Computed values

Calculations on the (001) surface plane of Fe₂Zn₅ [No. 12] with RPBE yield an adsorption energy of C by RPBE of 3.02 eV. With RPBE, we obtain for the (010) surface plane of TbMgNi [No. 63] an adsorption energy of C by RPBE of 2.44 eV.